Simulation summary

r²SCAN+rVV10 gives a Ta2Be3Zn(02-21) slab (space group R-3m, No. 166) a surface energy of 2.88 J/m².
r²SCAN+U+rVV10 gives the (110) surface of Tl2MnF5·H2O (space group Cmcm) (ending in half a plane of Tl over O) a surface energy of 0.28 J/m².
r²SCAN+rVV10 gives an ordered CdTe0.75Se0.25(120) slab (space group Pmn21, No. 31) a surface energy of 0.35 J/m².
r2SCAN predicts that a Tl2Ir2O7(101) slab (space group Imma, No. 74) has a surface energy of 1.20 J/m².
r2SCAN gives the (01-13) surface of Li4Ca4Si2S5 (space group P-3m1) a surface energy of 0.56 J/m².
r2SCAN gives the (21-30) surface of IrSb (space group P63/mmc) a surface energy of 1.10 J/m².
r2SCAN predicts that the (0001) surface of Re2OsC (space group P-6m2) has a surface energy of 3.57 J/m².
r²SCAN+rVV10 gives an YZrSb(001) slab (space group I4/mmm, No. 139) a surface energy of 1.05 J/m².